First-principles data

## Hf5Ga3/In2AsP (001) contact
r²SCAN results
interface energy: -0.25 J/m²

## monoclinic Ga3Ca2Si (Cm, No. 8)
r²SCAN results
mean interband ε2 from 800 to 2500 nm: 29

## orthorhombic Sn4Sr3 (Immm, No. 71)
r²SCAN results
plasma frequency: 3.19 eV
rms Fermi velocity: 5.68 ×10⁵ m/s
resistivity times mean free path: 28.5 ×10⁻¹⁶ Ω m²
lowest plasma frequency: 2.29 eV
highest plasma frequency: 4.10 eV
resistivity times mean free path along best axis: 18.1 ×10⁻¹⁶ Ω m²

## TiIr2Pd (P4/mmm)
r²SCAN results
states at Fermi level with spin-orbit coupling: 0.49 per eV per atom

## CaHf2TeO8 (Cmmm)
r²SCAN results
remark: without LO-TO splitting
highest zone-center phonon frequency: 803 cm-1

## orthorhombic AlInZr2 (Cmmm, No. 65)
HSE results
remark: doubtful: it includes the strain energy of another functional's geometry
formation energy: -0.43 eV/atom

## tetragonal Sn7Au2Ca (I4/mmm, No. 139), +1.5% [001] uniaxial strain
HSE results
volume: 26.3 Å³/atom

## La2NiRh2 (Cmce), (110) surface, ending in half a plane of Ni over LaRh
r²SCAN results
surface energy: 1.15 J/m2